Calculated properties

1. F-terminated diamond (110)–Pt interface: r2SCAN with HSE06 band edges (remark: this method failed its lab check) barrier height Φ_Bn 2.08 eV, barrier height Φ_Bp 3.22 eV